Calculated properties

formula; space group; case; theory; result
ZnInGaTe₃S; #1; (001) facet, half a layer of Ga termination above 2 Te, from the bulk band edges; r2SCAN+rVV10; surface electron affinity χ 3.72 eV
YBO₃; #63; (100) facet, O termination above B, from the bulk band edges; HSE; surface electron affinity χ 0.17 eV
Ba3Mn2PtO9; R-3m; (01-12) surface, ending in half a plane of O over Ba, from the bulk band edges; r2SCAN+U; surface electron affinity χ 2.79 eV
C₄H₄BrCsN₂O₃; #14; (111) facet, H termination above OHBr, from the bulk band edges; r2SCAN+rVV10; surface electron affinity χ 2.64 eV
GaTaO₄; #12; (100) facet, O termination above Ga, O and O, from the bulk band edges; r²SCAN; surface electron affinity χ 3.20 eV
CaB₄O₇; #31; (100) facet, CaO termination above B, from the bulk band edges; HSE; surface electron affinity χ -2.15 eV
NaSr3NbO6; R-3c; (11-20) surface, ending in 2 Sr over 2 O, from the bulk band edges; r²SCAN; surface electron affinity χ -0.04 eV
InSb₃S₆; #11; freestanding sheet, 1L; MS0; surface electron affinity χ 4.50 eV
BaPdS₂; -; (110)-oriented film, roughly 11 Å in thickness, outermost Ba sites occupied by Pb; HSE; electron affinity χ 3.90 eV
NiP₂O₆; #15; (110) facet, Ni termination above half a layer of Ni and O, from the bulk band edges; r2SCAN+U; surface electron affinity χ 2.83 eV
HgBeS₂; #33; (110) facet, BeS termination above BeS, from the bulk band edges; r²SCAN; surface electron affinity χ 4.35 eV
RbMgRhCl₆; #149; (112̄0) facet, d_slab = 9.4 Å; r²SCAN; surface electron affinity χ 5.71 eV